Calculated properties

Formula & Symmetry & Functional & Overall share of the valence edge's spins on one axis in HSE06 [%] & Valley splitting of the valence edge in HSE06 [meV] & Share of Rashba's pattern in the valence edge's spins in HSE06 [%] \\
\hline
Na2 Pd1 S1 Te1 & Cm, no. 8 & HSE06 with spin-orbit coupling & 96 & 0.000 & 47 \\